First-principles data

Q: What does DFT-HSE06 give for K2NaIF2 (P4/mmm)?
A: The calculated direct band gap is 5.39 eV.

Task: estimate the HSEsol result for Cs₂Ba₃SnCl₄ (Immm).
Answer: calculated direct band gap 0.36 eV, ρ 3.99 g/cm^3 and decomposition energy (negative if stable) 66 meV/atom

Q: What does DFT-HSE06 give for 2H-MoS₂ (P6₃/mmc)?
A: The calculated direct band gap is 2.08 eV.

Q: What does DFT-HSE06 give for AlPS₄ (P222)?
A: The calculated direct band gap is 3.73 eV.

Task: estimate the DFT-HSE06 result for HgSeO₂F (P1̄).
Answer: calculated direct band gap 4.17 eV

Task: estimate the DFT-HSE06 result for BaHfCl₆ (P3̄1c).
Answer: calculated direct band gap 5.59 eV

Task: estimate the DFT-HSE06 result for Cs₂KZn₃As₃ (P6̄m2).
Answer: calculated direct band gap 1.15 eV

Q: What does DFT-r2SCAN give for Li₃TiSbO₆ (C2)?
A: The calculated direct band gap is 3.63 eV.

Q: What does DFT-HSE06 give for Lu₂SeO₆ (P321)?
A: The calculated direct band gap is 4.67 eV and the ρ is 7.91 g/cm^3.

Q: What does DFT-r2SCAN give for CaZnTi₂O₆ (R3)?
A: The calculated direct band gap is 3.42 eV.

Q: What does DFT-r2SCAN give for AlGeO(BO₃) (Pnma)?
A: The calculated direct band gap is 4.09 eV.

Task: estimate the DFT-HSE06 result for CuGa₂Ge₂P₅ (C2).
Answer: calculated direct band gap 1.90 eV